According to r2SCAN, Ag3BrF5 (C2/m, #12) has an Ag-4d N(EF) per eV per Ag atom of 0.33, a Br-4p N(EF) per eV per Br atom of 0.50 and a F-2p N(EF) per eV per F atom of 0.13.